Ca6Ge2O in No. 14 was studied in r2SCAN meta-GGA, where its principal EFG component Vzz at the Ge site equals 4.12 ×10²¹ V/m², its asymmetry parameter of the electric field gradient at Ge equals 0.74, its magnitude of the Ge quadrupole coupling constant equals 19.5 MHz, its frequency of the uppermost Ge NQR line equals 3.10 MHz, its principal EFG component Vzz at the O site equals -0.48 ×10²¹ V/m² and its asymmetry parameter of the electric field gradient at O equals 0.80.

Within r2SCAN+rVV10, Y4RhTeSe2 in P2/m is found to have a principal EFG component Vzz at the Rh site of -7.43 ×10²¹ V/m², an asymmetry parameter of the electric field gradient at Rh of 0.32, a principal EFG component Vzz at the Te site of 3.60 ×10²¹ V/m² and an asymmetry parameter of the electric field gradient at Te of 0.21.